Computed values

| Compound | Symmetry | Method | Remark | Result |
|---|---|---|---|---|
| KY2FeO5 | Immm | r2SCAN+U | - | volume of the unit cell (18 atoms) 244.3 Å³ |
| Cd6Se4TeS | C222 | GGA-PBEsol | doubtful: it relaxed to a cell whose proportions differ from the given one's by over 8% | conventional cell volume 685.1 Å³; number of atoms in the cell 24 |
| Mg6RhAg | I4/mmm | BLYP | - | unit cell volume 323.2 Å³; number of formula units Z 2 |
| RbSrBO3 | P2_13 | r²SCAN | - | unit cell volume 457.9 Å³; number of atoms in the cell 24 |
| Sc5SbTe4 | R-3m | vdW-DF3-opt2 | - | conventional cell volume (hexagonal axes, 30 atoms) 752.4 Å³ |
| Cu2Fe2SeS3 | C2 | r2SCAN+rVV10 | - | cell volume 295.5 Å³; number of formula units Z 2 |
| ZrMoS4 | Cm | r2SCAN+D3(BJ) | - | unit cell volume (12 atoms) 236.8 Å³; volume per atom 19.73 Å³ |
| NiSi | P6_3/mmc | PET-OMat-S (machine-learned potential) | - | cell volume (Z = 2) 61.11 Å³ |
| MgZn2O3 | P3m1 | CHGNet 0.3.0 (machine-learned potential) | - | cell volume (12 atoms) 148.1 Å³ |
| AlBSF4 | P2_1 | r2SCAN+rVV10 | - | unit cell volume 921.9 Å³; number of atoms in the cell 70 |
| PbAgOF | P4/nmm | SevenNet-0 (machine-learned potential) | - | volume of the unit cell (8 atoms) 130.2 Å³; volume per atom 16.27 Å³ |
| Nb5Pb | Cmmm | r²SCAN | - | conventional cell volume 226.5 Å³; number of formula units Z 2 |
| Rb3AuGe4 | Pmmn | MACE-MPA-0 (machine-learned potential) | - | unit-cell volume 543.3 Å³; number of formula units Z 2 |
| CsK2OCl | P4/mbm | r²SCAN | - | conventional cell volume 299.3 Å³; number of formula units Z 2 |
| InAu3 | Fm-3m | PET-OMAD-S (machine-learned potential) | - | volume of the unit cell 287.2 Å³; number of formula units Z 4 |
| Tl2HfCl6 | I4/m | GGA-PBE | - | unit cell volume 559.3 Å³; number of formula units Z 2 |
| Er2Si4CN6 | P21/c | r²SCAN | - | unit cell volume 598.0 Å³; number of atoms in the cell 52 |
| Hg2SnGeAs4 | I-42m | SevenNet-0 (machine-learned potential) | - | unit cell volume 455.7 Å³; number of formula units Z 2; volume per atom 28.48 Å³ |
| bcc Fe | Im-3m | GGA-PBEsol | - | volume of the conventional unit cell (2 atoms) 21.94 Å³; volume per atom 10.97 Å³ |
| CaSO4 | Pmn2_1 | GGA-PBEsol | - | unit-cell volume (Z = 2) 153.1 Å³ |
| Nb2NS2 | P-3m1 | r2SCAN+rVV10 | - | conventional cell volume 80.10 Å³; number of formula units Z 1 |
| Sr2GeO3 | P2_1/c | r²SCAN | - | unit cell volume 405.4 Å³; number of formula units Z 4 |
| SrAu2Al3 | P6/mmm | r²SCAN | - | unit cell volume 119.6 Å³; number of formula units Z 1 |
| BaFeH8 | I-4m2 | r²SCAN | - | unit-cell volume 185.4 Å³; number of atoms in the cell 20; volume per atom 9.270 Å³ |
| Ti2ZnPb | P4/mmm | r2SCAN+rVV10 | - | cell volume 70.03 Å³; number of formula units Z 1 |
| RuPdSi | P4/nmm | GGA-PBEsol | - | conventional cell volume 86.03 Å³; number of formula units Z 2 |
| Y2Te3 | P-31m | GGA-PBE | - | volume of the conventional unit cell 763.8 Å³; number of atoms in the cell 20 |
| MgV2Se4 | C2/m | r²SCAN | - | volume of the conventional unit cell 268.4 Å³; number of formula units Z 2 |
| Li2BaI4 | P4/nbm | r2SCAN+rVV10 | - | unit cell volume (Z = 2) 513.0 Å³; volume per atom 36.64 Å³ |
| AuZn5 | P-62m | LDA | - | cell volume V 83.05 Å³; number of formula units Z 1 |
| RePdP2 | C2/m | r2SCAN+rVV10 | - | cell volume 249.6 Å³; number of atoms in the cell 16; volume per atom 15.60 Å³ |
| V3As2 | P4/m | r²SCAN | doubtful | unit cell volume (20 atoms) 301.0 Å³ |